Computed values

Formula & Space group & System & Functional & Remark & Result & experimental value \\
\hline
VMnO4 & No. 2 & - & r2SCAN+U & - & magnetization M 0.00 μ_B/atom & - \\
AlGa2ScN4 & No. 38 & +1.5% strain applied along the [100] axis & MACE-MPA-0 (machine-learned potential) & - & average volume per atom 12.2 Å³/atom & - \\
MgF2 (100) (P4_2/mnm)/BaTiO3 (100) (Amm2) interface & - & - & r2SCAN+rVV10 with HSE06 band edges & - & ΔE_v (MgF2 relative to BaTiO3) -3.44 eV; ΔE_c (MgF2 relative to BaTiO3) 2.68 eV & - \\
Ba2Pd4Zn3Ga & P-4m2 & - & r2SCAN & - & imaginary dielectric function ε_2 (interband only) at 3 eV 6.9; imaginary dielectric function ε_2 (interband only) at 5 eV 3.6 & - \\
HfZrO4 & P-1 & holes & PBEsol on HSE06 bands & - & drift mobility at 300 K 5.2 cm²/(V s); weighted mobility μ_w at 300 K 35 cm²/(V s); carrier diffusion coefficient at 300 K 0.13 cm²/s; momentum scattering time (300 K) 7.3 fs; acoustic phonon contribution to resistivity (to the nearest 5%) 15; conductivity effective mass m*_c at T = 300 K 2.5 m_e & - \\
Hf7Zr3 & Immm & - & r2SCAN & - & unscreened free-carrier plasma energy ħω_p 3.66 eV; smallest principal Drude plasma energy ħω_p 3.42 eV; energy of the lowest plasmon mode 16.60 eV; plasmonic FOM (−Re ε/Im ε) at 633 nm 0.01; solar absorptance at zero transmittance 41 %; daylight transmittance of a 10 nm film 22 % & - \\
V3B2 (100) (P4/mbm)/BaS3 (100) (P-42_1m) & - & - & r2SCAN+rVV10 & this method failed a lab check: work of separation & W_sep 3.46 J/m^2 & - \\
a-Se37Si34Te29 & - & - & r2SCAN+rVV10 & a learned potential made the glass; this method failed its lab check; its conductivities tend to be low & harmonic Allen-Feldman heat conductivity at 300 K 0.141 W/(m K); D_th at 300 K 0.126 mm²/s & - \\
VNiRuGa & I-4m2 & - & r2SCAN & - & ω_p 1.25 eV; root-mean-square Fermi velocity 1.72 ×10⁵ m/s; interconnect figure of merit ρλ 63.2 ×10⁻¹⁶ Ω m²; plasma frequency along the direction where it is lowest 0.94 eV; maximum plasma frequency 1.71 eV; product of bulk resistivity and mean free path (ρ_0λ) along the optimal axis 33.8 ×10⁻¹⁶ Ω m² & - \\
AlSrLiF6 & No. 14 & - & r2SCAN shifted to the HSE06 gap & - & refractive index extrapolated to infinite wavelength 1.41; electronic dielectric constant 1.99; n(589 nm) 1.42; optical anisotropy Δn in the long-wavelength limit 0.008; optical birefringence at 589 nm 0.008; V-number 130 & AlSrLiF6 (P-31c): refractive index 1.41 (single crystal, Cr-doped) \\
Ca2CuAu4Ga3 & P-4m2 & - & r2SCAN & - & first-neighbor distance r(Au–Ga) 2.49 Å; first-neighbor distance r(Cu–Au) 2.58 Å; first-neighbor distance r(Ca–Au) 3.32 Å & - \\
ternary skutterudite Ge3Ir2S3 & R-3 & Ge vacancy, site 18f at 0.02 0.18 0.34, in the growth that favours it most & r2SCAN with HSE06 band edges & - & defect formation energy at mid-gap 2.21 eV & - \\
U6Mn & I4/mcm & - & r2SCAN & - & site-resolved magnetic moment (Mn) -1.67 Bohr magnetons & - \\
Pd8Fe2Te & No. 12 & - & r2SCAN & - & stiffness matrix element C11 223 GPa; stiffness matrix element C12 135 GPa; stiffness matrix element C13 115 GPa; stiffness matrix element C22 196 GPa; stiffness matrix element C23 138 GPa; stiffness matrix element C33 209 GPa & - \\
Fe2PdP4O14 & No. 14 & - & HSE06 & - & electronic dielectric constant 3.07; refractive index 1.75; Δn 0.035; optical reflectivity at photon energies below E_g 0.075; electronic part of the polarisability (α_el) 26.9 Å³ per formula unit & - \\
RuMnCaO6 & No. 149 & T/K = 300 & r2SCAN+U & - & cubic force at classical thermal amplitudes (% of harmonic) 16; 4ph percentage of the scattering rate of heat-carrying modes 4; Wigner coherence term as a percentage of total κ_L 5 & - \\
K3Na8Fe(NO3)2(SO4)6·6H2O (0001) & No. 148 & - & r2SCAN+U+rVV10 & - & specific surface energy 0.36 J/m^2 & - \\
Ba3ZnON2 & P4/mmm & Pm on Ba's site, site 2h at 0.5 0.5 0.28 & HSE06 & further charges may be stable; 4f levels left out & charge-state transition level (+/0) referenced to the VBM 1.29 eV; charge-state transition level (+/0) under the CBM 0.00 eV & - \\
MoBe2RbF8 & No. 148 & - & r2SCAN+U & - & magnetization M 0.25 μ_B/atom & - \\
ZnGeSe2 & No. 156 & - & r2SCAN+rVV10 & - & centre of gravity of the occupied Se 4p states with respect to the top of the valence band -3.15 eV & - \\
GaRuAl & No. 63 & - & r2SCAN & doubtful: the average over energy may be far from the value at the Fermi level itself, and can even change the other way & DOS near E_F (about ±0.2 eV) 0.161 states/eV per atom & - \\
orthorhombic Zr2WO12P2 & - & N atom occupying an O lattice site (N_O), on the 8d position, fractional coordinates 0.07, 0.35, 0.87 & r2SCAN with HSE06 band edges & - & charge-state transition level (2+/+) referenced to the VBM 0.99 eV; charge-state transition level (2+/+) under the CBM 4.28 eV; charge-state transition level (+/0) referenced to the VBM 1.15 eV; charge-state transition level (+/0) under the CBM 4.12 eV; charge-state transition level (0/−) referenced to the VBM 2.04 eV; charge-state transition level (0/−) under the CBM 3.24 eV & - \\
ordered ZnSe0.25S0.75 & No. 215 & hole transport & r2SCAN+SOC & - & (S²σ/τ)_max at T = 300 K subject to abs(S) ≥ 100 μV/K 12 ×10¹⁰ W/(m K² s) & - \\
CuCoSc & No. 74 & - & r2SCAN & - & real part of the dielectric constant at a wavelength of 633 nm -2.8; imaginary permittivity ε″ at 633 nm 23 & - \\